First-principles data

A15 Mo3Ga / LDA / conventional cell volume 116.0 Å³ / number of formula units Z 2 / volume per atom 14.50 Å³
Gd7InNb8O32 (#5) / r²SCAN / conventional cell volume (96 atoms) 1205 Å³
ZnSnBr6 (#148) / PBEsol / conventional cell volume (hexagonal axes, 24 atoms) 656.2 Å³
BaSO4 (#225) / HSE06 / conventional cell volume 854.9 Å³ / number of formula units Z 8
LuScGe2 (Pm) / SOGGA / conventional cell volume 77.62 Å³ / number of formula units Z 1 / volume per atom 19.41 Å³
Ba2Ag2TiSe4S (#8) / PBEsol / conventional cell volume 485.1 Å³ / number of atoms in the cell 20
CuSn (#191) / SevenNet-0 (machine-learned potential) / conventional cell volume (Z = 3) 117.1 Å³
Pd2NiSi4 (#12) / PBEsol / conventional cell volume (14 atoms) 204.5 Å³ / volume per atom 14.61 Å³